Ti2Ir2BiSb (space group P-4m2), on the lattice of Hf2Ir2BiSb / HSE06 / calculated energy band gap 1.46 eV